{"compound": "monoclinic GeInPd6Sr2", "space_group": "C2/m, no. 12", "method": "r²SCAN", "remark": "metallic, and in good metals electrons carry most of the heat", "bulk-to-shear modulus ratio": 2.54, "longitudinal wave speed cL [km/s]": 3.78, "sound velocity vT (shear mode) [km/s]": 1.92, "average speed of sound [km/s]": 2.15, "Debye temp. [K]": 229, "minimum lattice thermal conductivity [W m-1 K-1]": 0.54}